Formula; Space group; System; Method; Remark; Result
SrPd2Ga5 intermetallic; Immm; -; DFT-r2SCAN; -; "stiffness matrix element C11 120 GPa; stiffness matrix element C12 59.0 GPa; stiffness matrix element C13 37.6 GPa; stiffness matrix element C22 131 GPa; stiffness matrix element C23 64.4 GPa; stiffness matrix element C33 143 GPa"
AgAsInO5; P-1; -; r²SCAN+rVV10; -; heat of formation -1.24 eV atom⁻¹
B2Be3Si; P4_2/nmc; -; DFT-r2SCAN; -; bulk elastic modulus 164 GPa
Eu(H2PO4)2·H2O; P-1; -; r²SCAN+rVV10; -; average volume per atom 10.9 Å3/atom
SrLa2Mn2O7; I4/mmm; -; DFT-HSE06; -; theoretical band gap in one spin channel 4.74 eV
Hf3Ir2Cu intermetallic; P2/m; -; DFT-r2SCAN; -; average volume per atom 17.1 Å3/atom
thallium cobalt gallium oxide (TlCoGaO4); Imma; -; r²SCAN+U; -; "distance to the convex hull 114 meV per atom; ρ 7.85 g cm⁻³; formation energy with SOC -1.355 eV atom⁻¹"
yttrium iron gallium carbide (YFe2Ga2C); P4/mmm; neutral missing C atom, 24-atom host supercell; MGGAC; -; "spin polarization near the Fermi level 9.32 %; maximum atom-resolved spin moment 2.550 Bohr magnetons"
Sr2MgAg3Zn4 intermetallic; P-4m2; -; DFT-r2SCAN; -; "intensity reflection coefficient at 450 nm 72 %; intensity reflection coefficient at 550 nm 79 %; intensity reflection coefficient at 633 nm 81 %; intensity reflection coefficient at 650 nm 81 %"
barium manganese ruthenium oxide (Ba3Mn2RuO9); R3m; -; DFT-HSE06; -; theoretical band-gap energy 1.80 eV
K3ErBi2Te6; C2/m; -; r²SCAN+rVV10; 4f levels left out; "distance to the convex hull 3 meV per atom; ρ 5.69 g cm⁻³; formation energy with SOC -0.985 eV atom⁻¹"
Zn2SnSiP4; I-4; -; DFT-r2SCAN; -; heat of formation -0.33 eV atom⁻¹
ordered Sr2Mg0.5Zn0.5(101); P4/mmm; Sr-terminated, with Sr and MgZn beneath; DFT-r2SCAN; -; workfunction 2.68 eV
scandium copper oxide (Sc3CuO); P4/mbm; -; DFT (LDA); -; bulk elastic modulus 124 GPa
monoclinic HfO2; P2_1/c; defect pair of W incorporated on the Hf sublattice and S incorporated on the O sublattice; DFT-HSE06; "S_O–W_Hf(+8) may not be converged; the host may rearrange around S_O–W_Hf(+8); a level of S_O–W_Hf may be missing"; "metastable trap level Et − Ev (7+/8+) 1.28 eV; metastable trap depth Ec − Et (7+/8+) 4.41 eV"
Ba2F2S3Sn; Pnma; at T = 600 K; DFT-r2SCAN; -; "third-order force as a percentage of the second-order force for classical thermal displacements 29; percentage share of four-phonon interactions in the scattering of heat-conducting phonons 10; percentage contribution of tunneling to thermal conductivity 16"